Cs4Tl2O in R-3m by r²SCAN → magnetic moment per atom 0.10 Bohr magnetons per atom
cesium tetraperoxotantalate(V) in I-42m, at T = 300 K by r²SCAN → cubic anharmonic force as a percentage of the harmonic force at classical thermal displacements 20, percent of heat-carrying phonon scattering due to four-phonon processes 21, coherence contribution to lattice thermal conductivity in percent 29
SnCdMgCl6 in P-31c by r²SCAN+rVV10 → Sn-site Vzz -0.26 ×10²¹ V/m², EFG asymmetry parameter η at the Sn site 0.00, Cl-site Vzz -8.78 ×10²¹ V/m², EFG asymmetry parameter η at the Cl site 0.59, magnitude of e²qQ/h at the Cl site 17.3 MHz, maximum chlorine nuclear quadrupole resonance (NQR) frequency 9.16 MHz
gallium orthoniobate in C2/m, (001) in-plane biaxial strain of +4.5% by r²SCAN → maximum distance from Nb to its first-shell neighbors 2.238 angstrom, out-of-plane strain ε⊥ for the (001) orientation -2.870 %
InAl3Sb4 in P-43m by r²SCAN and r²SCAN+rVV10 → maximum Pockels coefficient r_max 2.85 pm/V, (n³r)_max 104 pm/V, largest n³r divided by the dielectric constant along the field 8.33 pm/V, refractive index n 3.316
chalcopyrite magnesium silicon diphosphide in I-42d, uniaxial strain ∥ [100]: +3% by r²SCAN → frequency of the lowest Γ-point optical mode (negative values denote imaginary frequencies) 135.3 cm-1, mean κ_lat (T = 300 K) 23.76 W/mK, lattice thermal conductivity perpendicular to the c axis at 300 K 24.61 W/mK, lattice thermal conductivity κL along c at 300 K 22.06 W/mK, directionally averaged lattice thermal conductivity at 300 K without isotope scattering 24.28 W/mK
Ag3HfF7 in Cm, -2.4% uniaxial strain along [100] by PBEsol → E_strained − E_unstrained 1.065 meV per atom, uniaxial stress (tension positive) -1.025 GPa
WSeTe/MoTe2 heterobilayer by r²SCAN+rVV10 with HSE06 band edges (remark: this method failed a lab check: barrier for holes) → VBO (bottom layer relative to the top layer) -0.371 eV
Tl2GeS3 in P-1 by r²SCAN+rVV10 → constant-volume specific heat capacity at 298 K 0.241 kJ/(kg K)
chalcopyrite ZnSnP2 in I-42d by r²SCAN → maximum polar-mode LO frequency ωLO 360 cm-1
Zr3Ga2 in P4/mbm by r²SCAN → Néel temperature 344 K, MFA critical temperature Tc 406 K, Curie–Weiss θ 36 K, magnon bandwidth W 189 meV, lowest magnon propagation speed 44 km/s
SrAg2Rb2I6 in C2/m by r²SCAN+rVV10 → 4p orbital population per Rb atom (occupied states) 6.0, band center ε_4p − E_VBM of occupied Rb states -10.33 eV, 4d orbital population per Ag atom (occupied states) 9.9, band center ε_4d − E_VBM of occupied Ag states -2.93 eV, 5p orbital population per I atom (occupied states) 5.6, band center ε_5p − E_VBM of occupied I states -1.51 eV
C10H12BrNO3 in P2_1 by r²SCAN+rVV10 → N-site Vzz -8.45 ×10²¹ V/m², EFG asymmetry parameter η at the N site 0.10, magnitude of e²qQ/h at the N site 4.18 MHz, maximum nitrogen nuclear quadrupole resonance (NQR) frequency 3.24 MHz, Br-site Vzz 73.5 ×10²¹ V/m², EFG asymmetry parameter η at the Br site 0.11
TaZr5C6 in C2/m by r²SCAN+rVV10 → calculated E_gap 0.00 eV
crystalline MoRe on an Al2O3 substrate, interfacial oxygen 4.5 nm⁻² by r²SCAN (remark: a learned potential made the glass) → work function of the metal surface exposed by separating the interface 5.163 eV, unrelaxed work of adhesion 1.929 J/m2
AgCuIn2S4 in I-4 by r²SCAN → vibrational frequency with the highest IR intensity 280 cm-1, maximum IR mode intensity 581 km/mol, sum of infrared (IR) band intensities 2071 km/mol, maximum polar-mode LO frequency ωLO 340 cm-1
FePaTcO6 in P-31c by r²SCAN → mean atomic spin moment of iron including its induced spin density 4.6 μB, mean atomic spin moment of technetium including its induced spin density 2.62 μB
MoCdSrBaO6 in F-43m, cell parameters taken from BaSrZnMoO6 by PET-MAD-S 1.6 (machine-learned potential) → frequency of the lowest Γ-point optical mode (negative values denote imaginary frequencies) -179.7 cm-1
α-dimagnesium tricarbide by r²SCAN → phonon free energy at 50 K 96 meV per atom, phonon free energy at 100 K 96 meV per atom, phonon free energy at 200 K 90 meV per atom, phonon free energy at 298 K 78 meV per atom, phonon free energy at 600 K 11 meV per atom, phonon free energy at 1000 K -130 meV per atom
Mg2Ca2GeSi in P4mm, holes by r²SCAN with spin–orbit coupling (remark: The undoped crystal's own electrons and holes change the coefficient by 10 μV/K or more up to 10¹⁸ per cm³ at 300 K, up to 10¹⁹ at 600 K and up to 10²⁰ at 900 K, and the second set's often at heavier doping and lower temperature too. Those values hang on the gap, and on giving electrons and holes the same relaxation time. r2SCAN usually makes a gap too narrow. HSE06 gives these bands a gap of 0.45 eV) → S (300 K, doping 1e+18 cm⁻³) 500 μV K⁻¹, S (300 K, doping 1e+19 cm⁻³) 338 μV K⁻¹, S (300 K, doping 1e+20 cm⁻³) 170 μV K⁻¹, S (300 K, doping 1e+21 cm⁻³) 34 μV K⁻¹
Ru2Sc2Hg3BaO12 in Pn-3 by HSE06 → calculated direct band gap 1.48 eV
In2FeTe4 in I-42m by r²SCAN+rVV10 → absolute local spin moment on Fe including SOC 3.34 μB
potassium triborate in P2_1/c by PBE0 → calculated direct band gap 7.70 eV
Be17Ti2 in P6_3/mmc by r²SCAN → 3d orbital population per Ti atom (occupied states) 2.8, normalized first moment of the occupied Ti 3d projected density of states about EF -1.70 eV